Calculated properties

Formula  Space group  Method  Elastic constant (C11) [GPa]  Elastic constant (C12) [GPa]  Elastic constant (C13) [GPa]  Elastic constant (C33) [GPa]  Elastic constant (C44) [GPa]  Elastic constant (C66) [GPa]
Sc2Cu3Au  P4mm  r2SCAN  145  103  89.1  204  45.3  95.9